monoclinic Co2 Fe1 Ni5 (P2/m)
functional: optB88-vdW
remark: another spin order may be lower
magnetic moment: 8.80 μB/formula unit

orthorhombic Ga6 Hf3 V2 (Pmmn)
functional: r2SCAN
net magnetic moment: 0.00 μB/formula unit

monoclinic Ni1 Rb2 Se4 Ta1 (C2/c)
functional: r2SCAN+rVV10
remark: the magnetic order is undecided
net moment per formula unit: 1.00 μB

rhombohedral Ba1 Hf2 N4 Ti1 (R$\bar{3}$m)
functional: r2SCAN
total magnetic moment: 0.35 μB/formula unit

rhombohedral O5 Sc2 Sr2 (R$\bar{3}$m)
functional: r2SCAN+rVV10
net moment per formula unit: 0.00 μB

monoclinic Ba1 Bi1 F7 Zn1 (P2$_{1}$/c)
functional: r2SCAN+rVV10
total magnetic moment: 0.00 μB per formula unit

tetragonal Nd1 O8 P2 Sc1 (I$\bar{4}$m2)
functional: HSE06
remark: 4f moments left out
total spin moment: 0.00 μB per formula unit

cubic Be1 Fe2 Si1 (Fm$\bar{3}$m)
functional: PBE
magnetic moment per formula unit: 1.13 μB

TiV3O8 (Immm)
functional: PBE
remark: another spin order may be lower
total magnetic moment: 3.0 μB per formula unit

monoclinic Co3 Cr1 K1 O8 (Cm)
functional: r2SCAN
net magnetic moment per formula unit: 0.00 μB

C15H13MnN2O4 (P-1)
functional: r2SCAN+rVV10
total magnetic moment per formula unit: 0.00 μB

tetragonal Ge1 H1 La1 Ru1 (P4/nmm)
functional: r2SCAN
net magnetic moment per formula unit: 0.00 μB

Ba3TiCo11As36 (P-3)
functional: r2SCAN
remark: the magnetic order is undecided
total spin moment: 6.09 μB/formula unit

tetragonal Bi2 Co1 Zr4 (I4/mcm)
functional: r2SCAN
magnetic moment: 0.00 μB per formula unit

orthorhombic lithium tetrachlorozincate (Li$_{2}$ZnCl$_{4}$) (Cmmm)
functional: r2SCAN
total spin moment: 0.00 μB/formula unit

tetragonal Ca1 Cl2 Cs2 I2 (I4/mmm)
functional: r2SCAN
magnetic moment per formula unit: 0.00 μB

monoclinic Cs1 Nb4 O10 (Cm)
functional: r2SCAN
remark: the magnetic order is undecided
net moment: 0.54 μB per formula unit

trigonal copper gallium oxide (CuGaO$_{2}$) (P3m1)
functional: PBE+D3
net magnetic moment: 0.19 μB/formula unit

tetragonal Pt2 S1 Se1 (P$\bar{4}$m2)
functional: r2SCAN
magnetic moment: 0.00 μB per formula unit

hexagonal Au4 In1 Sb3 (P$\bar{6}$m2)
functional: r2SCAN+rVV10
net moment: 0.00 μB/formula unit

CsLiAs2O6 (C2)
functional: r2SCAN
total magnetic moment per formula unit: 0.00 μB

CsRuF5 (C2/c)
functional: r2SCAN
net magnetic moment per formula unit: 0.00 μB

rhombohedral Mn2 O6 Ti1 Zr1 (R3)
functional: mBJ
magnetic moment per formula unit: 0.00 μB

orthorhombic Fe1 Mn1 Ni1 O4 (Imma)
functional: r2SCAN+rVV10
total spin moment: 1.00 μB per formula unit

rhombohedral K1 Sc1 Te2 (R3m)
functional: r2SCAN+rVV10
total spin moment per formula unit: 0.00 μB

monoclinic B2 Ce5 N6 (C2/m)
functional: r2SCAN
total spin moment: 4.01 μB/formula unit

hexagonal Ag1 Ba2 Cu3 (P$\bar{6}$m2)
functional: r2SCAN
net magnetic moment: 0.00 μB per formula unit

calcite-type vanadium borate (R$\bar{3}$c)
functional: RPBE
total magnetic moment per formula unit: 2.0 μB

IrCo4 (I4/mmm)
functional: r2SCAN
remark: another spin order may be lower
net moment: 7.95 μB per formula unit

NdIG (Nd$_{3}$Fe$_{5}$O$_{12}$)
functional: r2SCAN+U
remark: 4f moments left out
net moment per formula unit: 5.0 μB

orthorhombic O11 Sr4 Ti4 (Pmm2)
functional: PBEsol
total spin moment: 1.38 μB per formula unit

rhombohedral Sb3 Te2 (R$\bar{3}$m)
functional: r2SCAN+rVV10
net magnetic moment per formula unit: 0.00 μB